DFT results

- rock salt silver(I) fluoride [Fm-3m, #225]: r2SCAN imaginary part of the dielectric constant due to interband transitions at 3 eV 1.7, imaginary part of the dielectric constant due to interband transitions at 5 eV 1.8
- rhodplumsite (Pb2Rh3S2): r2SCAN imaginary part of the dielectric constant due to interband transitions at 3 eV 14, imaginary part of the dielectric constant due to interband transitions at 5 eV 7.3
- InLa2Sc [I4/mmm, #139]: r2SCAN imaginary part of the dielectric constant due to interband transitions at 3 eV 10, imaginary part of the dielectric constant due to interband transitions at 5 eV 5.2
- ordered HfGa0.5Al1.5 [R-3m, #166]: r2SCAN imaginary part of the dielectric constant due to interband transitions at 3 eV 21, imaginary part of the dielectric constant due to interband transitions at 5 eV 11